Computed values

r2SCAN+U predicts that Ag1 Cr1 O4 V1 (Pnma) has a cell volume of 292.3 Å³ and a number of atoms in the cell of 28. r2SCAN+SOC gives BaZnSb2 (P4/nmm) a cell volume V of 243.3 Å³ and a number of formula units Z of 2. PBEsol predicts that Co2 Rh1 (I4/mcm) has a unit cell volume (12 atoms) of 152.9 Å³. r2SCAN gives Pd1 Ru2 Zn9 (P4/mmm) a cell volume (12 atoms) of 162.5 Å³. HSE06 gives Cs2TeI4 (I4/mmm) a cell volume of 778.1 Å³ and a number of atoms in the cell of 14. SCAN predicts that Be2SeTe (P-4m2) has a unit-cell volume of 78.92 Å³, a number of atoms in the cell of 4 and a volume per atom of 19.73 Å³. r2SCAN predicts that Ca1 Mg1 Pd2 (Fm-3m) has a conventional cell volume of 297.3 Å³ and a number of formula units Z of 4. LDA gives Mg1 Se7 Y4 (Cm) a conventional cell volume (24 atoms) of 569.4 Å³. HSE06+D3 predicts that F2 O6 P2 Zr1 (P-3m1) has a volume of the conventional unit cell of 150.6 Å³ and a number of atoms in the cell of 11. PBEsol predicts that Co1 Pd1 Rh1 Y4 (P2/m) has a conventional cell volume of 302.5 Å³ and a number of formula units Z of 2. r2SCAN predicts that Au1 C8 Hg1 K2 (P-6m2) has a unit cell volume of 208.4 Å³ and a number of formula units Z of 1. r2SCAN gives BaNiTe3 (Pm-3m) a cell volume V of 145.7 Å³ and a number of formula units Z of 1. r2SCAN gives Co2 Nb1 Si1 (Cmcm) a unit-cell volume (Z = 4) of 200.2 Å³ and a volume per atom of 12.51 Å³. r2SCAN+U gives Fe1 Ni2 O6 Ru1 (R3) a unit-cell volume (hexagonal axes) of 303.9 Å³ and a number of formula units Z of 3. HSE06 predicts that Hg1 Mg1 Se1 Te1 (Pmm2) has a volume of the unit cell of 124.3 Å³ and a number of atoms in the cell of 4. PBE+U predicts that K2 O13 V5 (I4mm) has a unit cell volume (40 atoms) of 697.6 Å³. PBEsol predicts that Co3 V1 Zr2 (R-3m) has a unit cell volume (hexagonal axes, Z = 3) of 248.2 Å³. r2SCAN predicts that rock salt mercury sulfide has a volume of the unit cell (Z = 4) of 168.0 Å³. r2SCAN predicts that Ca1 N1 Pt1 (P4₂/mmc) has a cell volume V (Z = 2) of 100.9 Å³ and a volume per atom of 16.81 Å³. r2SCAN predicts that Ag1 Au1 Cu1 Sb1 Te4 (P222) has a cell volume V of 218.6 Å³ and a number of atoms in the cell of 8. optB88-vdW predicts that germanium telluride (Pnma) has a volume of the conventional unit cell (8 atoms) of 224.6 Å³. SevenNet-0 (machine-learned potential) gives Ir3CuAl4 (P4/mmm) a cell volume of 108.8 Å³, a number of atoms in the cell of 8 and a volume per atom of 13.61 Å³. HSEsol gives tungsten trisulfide (P4/nmm) a volume of the conventional unit cell (8 atoms) of 236.4 Å³. BEEF-vdW predicts that Au2 Nb1 Zr5 (P-4m2) has a unit cell volume (Z = 1) of 165.3 Å³.